Computed values

1. ScAuAg2 (I4/mmm): PET-OMat-S (machine-learned potential) C44 51.76 GPa, Poisson's ratio νH in the Hill approximation 0.342, longitudinal acoustic velocity (polycrystalline average) 3.629 km/s, polycrystalline shear wave velocity 1.777 km/s, elastic-constant Debye temperature TD 225.3 K
2. CrFe2Pd8 (C2/m): DFT-r2SCAN magnetic moment at the Cr site -3.41 Bohr magnetons, magnetic moment at the Fe site 3.49 Bohr magnetons
3. As1 P1 Rb2 Zn2 (P-6m2), vacant arsenic site (Va_As), at the defect's most favorable μ limit: r2SCAN+rVV10 with HSE06 band edges defect formation energy ΔHD,q (q = +2, EF = EV) 1.92 eV, defect formation energy ΔHD,q (q = +1, EF = EV) 1.52 eV, defect formation energy ΔHD,q (q = -1, EF = EV) 3.24 eV, defect formation energy ΔHD,q (q = -2, EF = EV) 4.50 eV
4. Pd-Ag-Al compound PdAgAl2 (Fm-3m): DFT-r2SCAN palladium 4d occupation number per atom 9.4, EF-referenced center of mass of the occupied Pd 4d partial DOS -4.16 eV, silver 4d occupation number per atom 9.7, EF-referenced center of mass of the occupied Ag 4d partial DOS -6.50 eV, aluminum 3p occupation number per atom 2.4, EF-referenced center of mass of the occupied Al 3p partial DOS -4.39 eV
5. cesium indium plutonium oxide (Cs2InPu3O12) (R-3m): DFT-r2SCAN formation energy relative to the convex hull 54 meV per atom, cohesive energy (E_coh) 5.06 eV atom⁻¹, crystallographic density Dx 6.62 g cm⁻³, E_form (SOC) -2.500 eV atom⁻¹
6. C1 Co2 Ge1 Sn1 Y2 (Cm): DFT-r2SCAN mean Y Bader volume 15.4 Å^3, mean Co Bader volume 14.2 Å^3, mean Sn Bader volume 26.1 Å^3, mean Ge Bader volume 22.5 Å^3, mean C Bader volume 13.5 Å^3
7. wurtzite AlN (P63mc), Ca on Al's site next to a vacancy of Al: DFT-HSE06 (remark: Ca_Al–v_Al(+2) can rearrange into a lower defect; the host may rearrange around Ca_Al–v_Al(+2); Ca_Al–v_Al can rearrange into a lower defect; shallow levels aren't counted) maximum stable defect charge q 2 e
8. InxAl1−xP (x = 0.625)/AlAs1−xPx (x = 0.375) (substrate: GaAs(001)): HSE06 with spin–orbit coupling conduction-band offset (AlAs0.625P0.375 minus In0.625Al0.375P) -0.299 eV, valence-band offset (In0.625Al0.375P minus AlAs0.625P0.375) 0.049 eV, calculated energy gap of In0.625Al0.375P 2.185 eV, calculated energy gap of AlAs0.625P0.375 1.935 eV